Calculated properties

| Crystal | Symmetry | Functional | Remark | Result |
|---|---|---|---|---|
| Bi3Te2Se | P-3m1 | PBE+D3(BJ) | - | conventional cell volume (12 atoms) 385.5 Å³ |
| InGa3As4 | Amm2 | GGA-PBE | - | conventional cell volume 402.9 Å³; number of formula units Z 2 |
| SnSeS | I212121 | PET-OMat-S+D3(BJ) (machine-learned potential) | doubtful: it relaxed to a cell whose proportions differ from the given one's by over 8% | conventional cell volume 337.2 Å³; number of atoms in the cell 12; volume per atom 28.10 Å³ |
| Zr4S3SeTe4 | P3m1 | rev-vdW-DF2 | - | conventional cell volume 324.6 Å³; number of atoms in the cell 12; volume per atom 27.05 Å³ |
| CaIn2Bi | C2/m | PET-OMat-S (machine-learned potential) | - | conventional cell volume 232.1 Å³; number of atoms in the cell 8 |
| Co11Si5 | Pm-3m | HISS | - | conventional cell volume (Z = 1) 166.7 Å³; volume per atom 10.42 Å³ |
| ZrSiC2 | P3m1 | LAK | - | conventional cell volume (Z = 2) 108.7 Å³; volume per atom 13.59 Å³ |
| B8 barium monoxide | - | GGA-PBEsol | - | conventional cell volume (Z = 2) 79.47 Å³ |
| W6AgSe8 | R-3 | HSE | - | conventional cell volume (hexagonal axes, Z = 3) 947.0 Å³ |
| HfTi2NbSi8 | Amm2 | SevenNet-l3i5 (machine-learned potential) | - | conventional cell volume (24 atoms) 361.1 Å³ |
| Li3Al6O8 | P-3m1 | r²SCAN | - | conventional cell volume 152.8 Å³; number of atoms in the cell 17; volume per atom 8.990 Å³ |
| SrPd4Sb2 | P42/mnm | r²SCAN | - | conventional cell volume 282.2 Å³; number of atoms in the cell 14; volume per atom 20.16 Å³ |
| Zr3B2 | P4/mbm | HSE | - | conventional cell volume (10 atoms) 150.7 Å³ |
| Au3Zn5Cu3 | Cm | HSE | - | conventional cell volume 319.9 Å³; number of atoms in the cell 22; volume per atom 14.54 Å³ |
| α-gallium orthophosphate | P3121 | AM05 | - | conventional cell volume 242.1 Å³; number of formula units Z 3 |
| K2HfF6 (potassium fluorohafnate) | C2/c | r2SCAN+rVV10 | - | conventional cell volume (36 atoms) 500.4 Å³ |
| K2VAs2 | Ibam | r2SCAN+rVV10 | - | conventional cell volume (20 atoms) 587.0 Å³ |
| Ba2SmNbO6 (barium samarium niobate) | Fm-3m | r2SCANh | - | conventional cell volume 624.4 Å³; number of formula units Z 4 |
| α-gallium(III) nitride | - | LDA | - | conventional cell volume 44.76 Å³; number of formula units Z 2 |
| Ba2AlNbO6 (barium aluminum niobate) | Fm-3m | GGA-PBE | - | conventional cell volume (Z = 4) 521.7 Å³ |
| PtIr2O6 | Pnma | r²SCAN | - | conventional cell volume 392.8 Å³; number of atoms in the cell 36 |
| Pb3ZnSTe3 | Amm2 | LDA | - | conventional cell volume (16 atoms) 475.5 Å³ |
| Cu2TlTe2 | I4/mmm | SevenNet-0 (machine-learned potential) | - | conventional cell volume 250.5 Å³; number of atoms in the cell 10; volume per atom 25.05 Å³ |
| FeCo4Ni3 | P3m1 | MEAM (force field) | - | conventional cell volume (Z = 1) 88.90 Å³ |